With DFT (PBEsol), we obtain for Y$_{3}$Ru$_{2}$Ni (P4/mmm) a unit cell volume (6 atoms) of 112.7 Å³ and a volume per atom of 18.78 Å³.
Calculations on C$_{10}$H$_{4}$F$_{2}$O$_{2}$Se (Pnma) with r²SCAN+D3(BJ) yield a unit cell volume of 869.1 Å³, a number of formula units Z of 4 and a volume per atom of 11.44 Å³.
Calculations on RaPtBr$_{6}$ (R$\bar{3}$m) with PET-MAD-S 1.6 (machine-learned potential) yield a unit cell volume (hexagonal axes) of 779.4 Å³ and a number of formula units Z of 3.
Calculations on Rb$_{2}$Sc$_{2}$Bi$_{2}$Se (I4/mmm) with DFT (PBEsol) yield a unit cell volume of 473.1 Å³, a number of atoms in the cell of 14 and a volume per atom of 33.80 Å³.
With vdW-DF2, we obtain for ZrGeTe$_{4}$ (Cmc2$_{1}$) a unit cell volume (Z = 4) of 836.6 Å³.
Calculations on La$_{6}$Sc$_{4}$Ga$_{3}$Al$_{2}$O$_{21}$(BO$_{3}$) (C2) with HSE06 hybrid DFT yield a unit cell volume of 2083 Å³ and a number of atoms in the cell of 160.
Calculations on GdGa$_{3}$B$_{3}$ (R3m) with MACE-MPA-0 (machine-learned potential) yield a unit cell volume (hexagonal axes, Z = 3) of 362.7 Å³.
Calculations on Fe (Fm$\bar{3}$m) with DFT (PBE) (remark: doubtful) yield a unit cell volume (4 atoms) of 40.92 Å³.
With HSE06 hybrid DFT, we obtain for ordered Sn$_{0.5}$Si$_{0.5}$O$_{2}$ (P6$_{3}$mc) a unit cell volume (12 atoms) of 265.0 Å³.
Calculations on ZnZrNb2O8 (P2) with r²SCAN+rVV10 yield a unit cell volume of 138.5 Å³ and a number of formula units Z of 1.
Calculations on B3PAsSb (Imm2) with MACE-MPA-0 (machine-learned potential) yield a unit cell volume (Z = 2) of 174.4 Å³.
Calculations on Ta$_{2}$CoAl (Pmmm) with PET-OMat-S (machine-learned potential) yield a unit cell volume of 61.53 Å³ and a number of formula units Z of 1.